Simulation summary

## CsMoTeO6 (P312)
MACE-MPA-0 (machine-learned potential) results
unit cell volume: 174.3 Å³
number of atoms in the cell: 9

## BiTaO4 (I41/a)
r2SCAN meta-GGA results
unit cell volume (Z = 4): 320.9 Å³

## francium astatide (FrAt) (Pm-3m)
r²SCAN+rVV10 results
unit cell volume: 104.5 Å³
number of formula units Z: 1

## LiPrMo2O8 (P2/c)
r²SCANh results
unit cell volume (24 atoms): 307.0 Å³

## Zr5BN4 (I4/m)
r2SCAN meta-GGA results
unit cell volume: 250.8 Å³
number of atoms in the cell: 20

## zinc-blende beryllium selenide
PET-OMat-S (machine-learned potential) results
unit cell volume (8 atoms): 139.0 Å³

## arsenic dioxide (AsO2) (C2/m)
HSE06+D3 results
unit cell volume: 308.7 Å³
number of formula units Z: 8

## Ca8La8Mn7Fe8TiO48 (P1)
r²SCAN+U results
unit cell volume: 909.6 Å³
number of formula units Z: 1

## MgSc8SiS10 (C2/m)
r2SCAN meta-GGA results
unit cell volume: 792.8 Å³
number of formula units Z: 2

## LiLaCdP2 (Pmmm)
PET-OMat-S (machine-learned potential) results
unit cell volume: 101.1 Å³
number of formula units Z: 1

## thallium lead iodide (TlPbI3) (Pm-3m)
r2SCAN meta-GGA results
unit cell volume: 247.7 Å³
number of formula units Z: 1

## YRuGaSb3 (P4mm)
r²SCAN+rVV10 results
unit cell volume: 550.3 Å³
number of atoms in the cell: 24

## MnPt4Co4 (I4/mmm)
r2SCAN meta-GGA results
unit cell volume (Z = 2): 241.1 Å³
volume per atom: 13.40 Å³

## Ti2PtNiSn2 (R3m)
GGA-PBE results
unit cell volume (hexagonal axes): 339.6 Å³
number of formula units Z: 3

## Lu2Co2AlSi3 (Cm)
DFT-LDA results
unit cell volume: 232.2 Å³
number of formula units Z: 2

## Ga4AlSbAs4 (I-4m2)
GGA-PBEsol results
unit cell volume: 476.2 Å³
number of formula units Z: 2

## BaErCuS3 (Cmcm)
HSE06 hybrid DFT results
unit cell volume: 547.9 Å³
number of formula units Z: 4
volume per atom: 22.83 Å³

## anatase titanium dioxide
GFN1-xTB (tight binding) results
unit cell volume (Z = 4): 122.1 Å³

## B2 CoFe (Pm-3m)
r2SCAN meta-GGA results
unit cell volume (2 atoms): 22.87 Å³

## TaTiSi (P-62m)
HSE06 hybrid DFT results
unit cell volume: 139.9 Å³
number of atoms in the cell: 9

## BiSbSe3 (Pnma)
HSE06+D3 results
unit cell volume (20 atoms): 520.4 Å³

## K3H2F (P-3m1)
r2SCAN meta-GGA results
unit cell volume: 126.3 Å³
number of atoms in the cell: 6

## Sr3HfO5 (P-4n2)
r2SCAN meta-GGA results
unit cell volume (36 atoms): 573.1 Å³

## Ti6HfNb2In3 (Cmmm)
r²SCAN+rVV10+SOC results
unit cell volume: 442.7 Å³
number of formula units Z: 2

## UNF (P4/nmm)
r2SCAN meta-GGA results
unit cell volume (Z = 2): 88.26 Å³
volume per atom: 14.71 Å³

## MgO (P3m1)
GGA-PBEsol results
unit cell volume: 119.5 Å³
number of formula units Z: 5
volume per atom: 11.95 Å³

## AuAlSe2 (C2/m)
DFT-LDA results
unit cell volume (8 atoms): 176.3 Å³

## GdSCl (P4/nmm)
GGA-PBEsol results
unit cell volume: 123.9 Å³
number of formula units Z: 2

## Ba2SrCaS4 (P2/m)
GGA-PBEsol results
unit cell volume: 224.2 Å³
number of formula units Z: 1

## La5YGe4 (P1)
r2SCAN meta-GGA results
unit cell volume (30 atoms): 894.9 Å³

## RuFe3Zn4 (P4/mmm)
vdW-DF2 results
unit cell volume (Z = 1): 113.5 Å³

## TiP-type ZrAs (P63/mmc)
DFT-LDA results
unit cell volume (Z = 4): 156.5 Å³